Calculated properties

| crystal | symmetry | case | functional | remark | result |
|---|---|---|---|---|---|
| CaLaPtGa | Amm2, orthorhombic | - | r²SCAN | - | DOS(EF) (with SOC) 0.74 per eV per atom |
| Rb2LiCoH6 | P-3m1 | - | r²SCAN | - | effective mass of electrons 1.60 m0 |
| MgCu4Ge | F-43m, cubic | - | r²SCAN | - | copper 3d occupation number per atom 9.8; EF-referenced center of mass of the occupied Cu 3d partial DOS -3.12 eV; germanium 4s occupation number per atom 1.7; EF-referenced center of mass of the occupied Ge 4s partial DOS -8.42 eV; germanium 4p occupation number per atom 3.6; EF-referenced center of mass of the occupied Ge 4p partial DOS -3.50 eV |
| ScZr2Ni2 | P4/mbm, tetragonal | - | r²SCAN | - | atomic volume 17.7 Å³/atom |
| NaCu3F6 | Cmmm, orthorhombic | - | r2SCAN+U | - | DOS at EF 0.44 per eV per atom |
| VMo | Cmmm, orthorhombic | - | r²SCAN | - | R(450 nm) 54 %; R(550 nm) 60 %; R(633 nm) 60 %; R(650 nm) 61 % |
| Ba4InSbO8 | Cmmm, orthorhombic | - | PBEsol | - | K0 105 GPa |
| Sr2CaP4 | Fdd2, orthorhombic | electron carriers | r2SCAN + SOC | The undoped crystal's own electrons and holes change the coefficient by 10 μV/K or more up to 10¹⁸ per cm³ at 900 K, and the second set's often at heavier doping and lower temperature too. Those values hang on the gap, and on giving electrons and holes the same relaxation time. r2SCAN usually makes a gap too narrow. HSE06 gives these bands a gap of 1.50 eV | S at carrier concentration 1e+18 cm⁻³ and T = 300 K -508 μV K⁻¹; S at carrier concentration 1e+19 cm⁻³ and T = 300 K -317 μV K⁻¹; S at carrier concentration 1e+20 cm⁻³ and T = 300 K -156 μV K⁻¹; S at carrier concentration 1e+21 cm⁻³ and T = 300 K -52 μV K⁻¹ |